DFT results

At the r²SCAN level, Sc2MnSi2 [C2/m, no. 12] shows a nearest neighbours (Mn–Si) of 2.38 Å, a nearest neighbours (Si–Si) of 2.40 Å and a nearest neighbours (Sc–Si) of 2.76 Å.

At the r²SCAN level, Na2AuO2 [I4/mmm] shows a nearest neighbours (Au–O) of 1.93 Å and a nearest neighbours (Na–O) of 2.34 Å.

According to r²SCAN, La3Co2Zn4 [C2/m, no. 12] has a nearest neighbours (Co–Zn) of 2.48 Å, a nearest neighbours (La–Co) of 3.09 Å and a nearest neighbours (La–Zn) of 3.11 Å.

At the r2SCAN+rVV10 level, Ba2PtSe [R-3m, no. 166] shows a nearest neighbours (Ba–Pt) of 3.21 Å and a nearest neighbours (Ba–Se) of 3.27 Å.

At the r2SCAN+rVV10 level, LaRhSb [I41md, no. 109] shows a nearest neighbours (Rh–Sb) of 2.59 Å and a nearest neighbours (La–Rh) of 3.21 Å.

According to r2SCAN+rVV10, K2Bi2SnSe6 [P-31m] has a nearest neighbours (Sn–Se) of 2.72 Å, a nearest neighbours (Bi–Se) of 2.95 Å and a nearest neighbours (K–Se) of 3.34 Å.

At the r²SCAN level, Ca2AgUS5 [Cmc21, no. 36] shows a nearest neighbours (Ag–S) of 2.49 Å, a nearest neighbours (U–S) of 2.54 Å and a nearest neighbours (Ca–S) of 2.79 Å.

At the r²SCAN level, Sc5In3 [P63/mcm, no. 193] shows a nearest neighbours (Sc–In) of 2.97 Å.

At the r²SCAN level, Y3Mg7 [C2/m, no. 12] shows a nearest neighbours (Mg–Mg) of 3.11 Å and a nearest neighbours (Y–Mg) of 3.14 Å.

According to r2SCAN+U, Fe5O3F7 [P1, no. 1] has a nearest neighbours (Fe–O) of 1.84 Å and a nearest neighbours (Fe–F) of 1.97 Å.

At the r²SCAN level, Hg3SnSe2F6 [C2/m, no. 12] shows a nearest neighbours (Sn–F) of 1.98 Å and a nearest neighbours (Hg–Se) of 2.51 Å.

At the r²SCAN level, CaSiN2 [Pna21] shows a nearest neighbours (Si–N) of 1.74 Å and a nearest neighbours (Ca–N) of 2.37 Å.

At the r²SCAN level, SrLaIn4 [F-43m, no. 216] shows a nearest neighbours (In–In) of 3.09 Å, a nearest neighbours (La–In) of 3.63 Å and a nearest neighbours (Sr–In) of 3.63 Å.

According to r²SCAN, Cs3Sr2CaF9 [P-3m1, no. 164] has a nearest neighbours (Ca–F) of 2.25 Å, a nearest neighbours (Sr–F) of 2.38 Å and a nearest neighbours (Cs–F) of 3.29 Å.

According to r²SCAN, Ba3Pd4Au4 [I-43m, no. 217] has a nearest neighbours (Pd–Au) of 2.61 Å and a nearest neighbours (Ba–Au) of 3.38 Å.

According to r2SCAN+rVV10, Ag2CuSbTe4 [I-42m, no. 121] has a nearest neighbours (Cu–Te) of 2.56 Å, a nearest neighbours (Ag–Te) of 2.74 Å and a nearest neighbours (Sb–Te) of 2.84 Å.